## melt-quenched amorphous tantalum-oxygen (28.6 at.% Ta and 71.4 at.% O), Cᵢ defect, site average
r2SCAN results
remark: the same calculation in HSE06 failed its lab check; a learned potential made the glass
transition level above valence band (-2/-3): 3.41 eV
transition level above valence band (-3/-4): 2.73 eV
transition level above valence band (+4/+2): 2.20 eV
transition level above valence band (+2/0): 3.03 eV
transition level above valence band (+1/-1): 2.96 eV
transition level above valence band (0/-2): 3.00 eV

## ordered Mg₀.₂Cd₀.₈S (I4̄), S_Cd defect
r2SCAN+rVV10 with HSE06 band edges results
transition level above valence band (+2/+1): 0.29 eV
transition level below conduction band (+2/+1): 2.30 eV
transition level above valence band (+1/0): 0.80 eV
transition level below conduction band (+1/0): 1.78 eV
transition level above valence band (0/-1): 1.75 eV
transition level below conduction band (0/-1): 0.84 eV

## hexagonal digallium trisulfide (P6₁), Vac_Ga defect, 6a (0.01, 0.33, 0)
HSE06 results
transition level above valence band (-1/-2): 2.00 eV
transition level below conduction band (-1/-2): 0.92 eV
transition level above valence band (-2/-3): 2.10 eV
transition level below conduction band (-2/-3): 0.83 eV

## TiSnO4 (Cm), Sb on Sn's site, site 2a at 0.68 0 0.65
DD-RSH-CAM results
transition level above valence band (+1/0): 3.64 eV
transition level below conduction band (+1/0): 1.21 eV

## BaPtCl₆ (barium hexachloroplatinate(IV)) (C2/c), Hᵢ defect
HSE06 results
transition level above valence band (+1/0): 2.16 eV
transition level below conduction band (+1/0): 0.94 eV
transition level above valence band (0/-1): 2.59 eV
transition level below conduction band (0/-1): 0.51 eV

## CdZn3O4 (Pmn21), O vacancy, site 2a at 0 0.8 0.13
r2SCAN with HSE06 band edges results
remark: further charges may be stable
transition level above valence band (+2/0): 1.39 eV
transition level below conduction band (+2/0): 0.60 eV

## α-quartz SiO2 (P3221), C on Si's site next to Hf on Si's site
PBE0 results
remark: C_Si–Hf_Si can rearrange into a lower defect
transition level above valence band (+1/0): 1.44 eV

## magnesium aluminium oxide spinel, F_O defect
r2SCAN with HSE06 band edges results
remark: further charges may be stable
transition level above valence band (+1/-1): 6.96 eV
transition level below conduction band (+1/-1): 0.22 eV

## LaBi3Se6 (P21/m), La vacancy
r2SCAN+rVV10 with HSE06 band edges results
transition level above valence band (+1/-1): 0.25 eV
transition level below conduction band (+1/-1): 1.32 eV
transition level above valence band (-1/-3): 0.46 eV
transition level below conduction band (-1/-3): 1.12 eV

## Ag₂Ta₄O₁₁ (silver tantalum oxide) (R3̄c), Ni_Ta defect, crystallographic site 6b, atomic coordinates (0, 0, 0)
HSE06 results
transition level above valence band (0/-1): 0.57 eV
transition level below conduction band (0/-1): 3.56 eV
transition level above valence band (-1/-2): 0.80 eV
transition level below conduction band (-1/-2): 3.33 eV
transition level above valence band (-2/-3): 1.00 eV
transition level below conduction band (-2/-3): 3.13 eV

## zinc blende Si₀.₅Ge₀.₅ (F4̄3m), (As_Si + Sb_Si) complex, ordered alloy structure
HSE06 results
transition level above valence band (+2/+1): 0.91 eV
transition level below conduction band (+2/+1): 0.18 eV

## Li8PbO6 (R-3), Sb on Pb's site
DD-RSH-CAM results
remark: further charges may be stable
transition level above valence band (+1/-1): 4.82 eV
transition level below conduction band (+1/-1): 1.03 eV